DFT results

1. intermetallic La3Mg7Sn4 [C2/m]: r2SCAN+rVV10 formation enthalpy -0.5 eV per atom